Calculated properties

Mn3Pd5 (space group P4/mmm) by DFT-r2SCAN → second-order elastic constant C11 231 GPa, second-order elastic constant C12 76.7 GPa, second-order elastic constant C13 133 GPa, second-order elastic constant C33 203 GPa, second-order elastic constant C44 91.4 GPa, second-order elastic constant C66 52.0 GPa
Al4Pd2La3 (space group C2/m, #12) by DFT-r2SCAN → La 5d projected DOS at the Fermi level (states/eV per La atom) 0.95, La 4f projected DOS at the Fermi level (states/eV per La atom) 0.093, Pd 4d projected DOS at the Fermi level (states/eV per Pd atom) 0.24, Al 3p projected DOS at the Fermi level (states/eV per Al atom) 0.54
SrCu2Ag (space group R3m) by DFT-r2SCAN → mean Sr Bader volume 21.3 Å³, mean Cu Bader volume 19.6 Å³, mean Ag Bader volume 25.8 Å³
monolayer h-BN on Pd(111) by r2SCAN+rVV10 → unrelaxed work of adhesion 0.556 J/m², interfacial spacing 2.988 Å, contact work function 5.303 eV, vacuum level shift on adding the 2D layer -0.989 eV